Simulation summary

formula; space group; theory; DOS(EF) [per eV per atom]
monoclinic Ca8PdAu2; C2/m; r2SCAN; 0.86
cubic Ti2Rh6B; Fm-3m; r2SCAN; 0.56
NiCu7Zn4; P-1; r2SCAN; 0.32
NaLiIrCl6; P-31c; r2SCAN; 0.30
tetragonal RbCuBr3; I4/mmm; r2SCAN+U+rVV10; 0.082
Sr3Pd7Ga2; R-3m; r2SCAN; 0.32
K2MgNpO6; Fm-3m; r2SCAN; 0.95
Pd4Ag3Te; I4/mmm; r2SCAN; 0.42